Simulation summary

With r²SCAN, we obtain for NiPtCuGa (Pmmm) a plasma frequency of 4.1 eV, a r.m.s. band velocity at the Fermi level of 0.55 ×10⁶ m/s, an Allen–Dynes logarithmically averaged phonon energy of 14 meV, an Allen–Dynes root-mean-square phonon frequency ω$_{2}$ of 16 meV, a λ⟨ω²⟩ of 44 meV² and an energy below which phonons contribute 50% of the EPC constant λ of 14 meV. Calculations on ZrTiSbP (P6$_{3}$mc) with r²SCAN yield a plasma frequency of 2.3 eV, a r.m.s. band velocity at the Fermi level of 0.36 ×10⁶ m/s, a total density of states at E$_{F}$ (spin up + spin down) of 0.29 per eV per atom, a total e–ph coupling constant of 0.15, a λ$_{tr}$ of 0.17 and a λ$_{tr}$-weighted median phonon energy of 25 meV.